DFT results

When Y2RuF2 [I4/mmm] is calculated with r2SCAN, the resistivity times mean free path along worst axis is 328 ×10⁻¹⁶ Ω m².
When Sr2Au2Bi [P4/mbm, #127] is calculated with PBEsol, the formation energy is -0.73 eV per atom.
We ran r²SCAN+rVV10 on Pnma La2TiO5(001) on Fm-3m CaF2(110) and found that its work of separation is 1.62 J/m², its shortest distance across is 2.07 Å and its interface dipole is -0.05 eV.
We ran r²SCAN+rVV10 on C3H2CuN7 [P21/c] and found that its electrons per atom (filled shells, Cu 3d) is 9.7, its band centre from the valence band top (filled shells, Cu 3d) is -0.76 eV, its electrons per atom (filled shells, C 2p) is 2.0, its band centre from the valence band top (filled shells, C 2p) is -6.42 eV, its electrons per atom (filled shells, N 2p) is 3.1 and its band centre from the valence band top (filled shells, N 2p) is -5.67 eV.
When cesium hexafluorophosphate [R-3m, #166] is calculated with r2SCAN, the volume is 16.9 Å³ per atom.
We ran PBEsol on BeCdZn2Te4 [P-4m2, #115] (remark: without LO-TO splitting) and found that its highest zone-center phonon is 448 cm⁻¹.
When C7H6CuIN4 [C2] is calculated with r²SCAN with spin–orbit coupling (remark: The undoped crystal's own electrons and holes change the coefficient by 10 μV/K or more up to 10¹⁸ per cm³ at 900 K, and the second set's often at heavier doping and lower temperature too. Those values hang on the gap, and on giving electrons and holes the same relaxation time. r2SCAN usually makes a gap too narrow. HSE06 gives these bands a gap of 2.79 eV; The holes are so heavy that they may hop rather than move in bands, which the calculation assumes), the undoped carriers of each sign (900 K) is 8.3e+16 per cm³.
When Ac2SiI2 [R-3m, #166] is calculated with r²SCAN+rVV10, the exfoliation energy is 11.5 meV/Å², the exfoliation energy is 43 meV/atom, the layer ionisation energy is 4.98 eV and the layer electron affinity is 4.35 eV.